First-principles data

| formula | space group | functional | net spin moment (with spin-orbit coupling) [μB per formula unit] |
|---|---|---|---|
| Cs₄Pu₃Si₄O₁₇ | No. 12 | DFT (r2SCAN) | 9.54 |